Computed values

Ga<sub>3</sub>BN<sub>4</sub> (space group Cm)
functional: DFT (r2SCAN)
computed band gap of the nonpolar reference structure: 1.91 eV

Li<sub>3</sub>PS<sub>4</sub> (space group Pmn2<sub>1</sub>)
functional: DFT (r2SCAN)
computed band gap of the nonpolar reference structure: 0.70 eV

Q-phase NaNbO<sub>3</sub>
functional: DFT (r2SCAN)
computed band gap of the nonpolar reference structure: 2.51 eV